First-principles data

| compound | space group | case | theory | remark | result |
|---|---|---|---|---|---|
| Sn₂V | P6₂22 | - | r2SCAN | - | density of states at the Fermi level 0.73 per eV per atom |
| Sr0.5Ca0.5Zr0.75Ti0.25O3/Ba0.5Sr0.5TiO3 on Sr0.5Ca0.5Zr0.75Ti0.25O3(001) | - | - | a dielectric-dependent hybrid+SOC | - | valence band discontinuity ΔEv (positive if higher in Sr₀.₅Ca₀.₅Zr₀.₇₅Ti₀.₂₅O₃) -0.684 eV; calculated band gap of Sr₀.₅Ca₀.₅Zr₀.₇₅Ti₀.₂₅O₃ 4.876 eV; calculated band gap of Ba₀.₅Sr₀.₅TiO₃ 3.195 eV |
| Pd₃Ge | I4/mcm | - | r2SCAN | - | density 10.93 g/cm³; energy relative to competing phases 21 meV atom⁻¹; atomisation energy per atom 4.46 eV atom⁻¹; Fermi-level density of states 0.15 per eV per atom |
| Cs2BiBr5 | Pnma | - | r2SCAN+rVV10 | - | electron effective mass me* along the b direction 0.87 m₀; me* along c 2.9 m₀; a-axis electron effective mass 46 m₀ |
| amorphous Hf₀.₈₂Sc₀.₁₈O₁.₃N₀.₄₁ | - | - | r2SCAN+rVV10 | a learned potential made the glass; this method failed its lab check; its conductivities tend to be low | Allen–Feldman thermal conductivity κAF at T = 100 K 0.402 W m⁻¹ K⁻¹; Allen–Feldman thermal conductivity κAF at T = 150 K 0.555 W m⁻¹ K⁻¹; Allen–Feldman thermal conductivity κAF at T = 200 K 0.672 W m⁻¹ K⁻¹; Allen–Feldman thermal conductivity κAF at T = 250 K 0.758 W m⁻¹ K⁻¹; Allen–Feldman thermal conductivity κAF at T = 400 K 0.897 W m⁻¹ K⁻¹; Allen–Feldman thermal conductivity κAF at T = 500 K 0.940 W m⁻¹ K⁻¹ |
| Al₃MgGeN₅ | P2₁ | - | r2SCAN | - | formation energy -1.26 eV atom⁻¹ |
| AlPt₅Sc₆ | P2/m | - | r2SCAN | - | formation energy -1.18 eV atom⁻¹ |
| ThBaBr₆ | Pmma | Y_Th center | r2SCAN+rVV10 with HSE06 band edges | further charges may be stable | emission FWHM at 300 K for electron capture in charge state 0 0.57 eV |
| TaYB₄ | P6/mmm | - | r2SCAN | - | Vzz at the B nucleus 0.10 ×10²¹ V/m²; B quadrupolar asymmetry parameter ηQ 0.00; abs(CQ) for B 0.098 MHz; highest zero-field quadrupole resonance frequency of the B nuclei 0.049 MHz |
| Cr₃WHf₂ | R3̄m | - | r2SCAN | - | worst-axis resistivity scaling figure of merit ρ0 × λ 17.7 ×10⁻¹⁶ Ω m²; transport spin polarization 4 % |
| CuRuY | Imma | - | r2SCAN | - | Y 4d orbital occupancy per atom 2.2; centroid of the occupied Y 4d PDOS (EF = 0) -2.50 eV; Ru 4d orbital occupancy per atom 7.4; centroid of the occupied Ru 4d PDOS (EF = 0) -2.44 eV; Cu 3d orbital occupancy per atom 9.7; centroid of the occupied Cu 3d PDOS (EF = 0) -3.31 eV |
| BeZnSn2As4 | I-4 | - | r2SCAN+SOC | The undoped crystal's own electrons and holes change the coefficient by 10 μV/K or more up to 10¹⁸ per cm³ at 900 K, and the second set's often at heavier doping and lower temperature too. Those values hang on the gap, and on giving electrons and holes the same relaxation time. r2SCAN usually makes a gap too narrow. HSE06 gives these bands a gap of 1.09 eV | intrinsic Seebeck coefficient at 600 K -275 μV/K; intrinsic Seebeck coefficient at 900 K -146 μV/K |
| NbIr3 | P63/mmc | - | OFR2 | doubtful: it includes the strain energy of another functional's geometry | formation energy -0.65 eV atom⁻¹ |
| Ra(110) on Bi₄Ge₃O₁₂(110) | - | - | r2SCAN+rVV10 | this method failed a lab check: work of separation | work of separation 2.54 J m-2 |
| FrFeSe₂O₈ | R3̄ | - | r2SCAN+U | - | Se–O nearest-neighbor distance 1.62 Å; Fe–O nearest-neighbor distance 2.01 Å; Fr–O nearest-neighbor distance 3.20 Å |
| Al₅RuNi₄ | P4/mmm | recoil-free γ-ray resonance absorption by ruthenium-99 | r2SCAN | - | δIS (Ru, rel. to Ru metal) -0.36 mm/s; Mössbauer quadrupole coupling of ruthenium 0.43 mm/s; Vzz at the Ru nucleus 5.57 ×10²¹ V/m²; Ru quadrupolar asymmetry parameter ηQ 0.00 |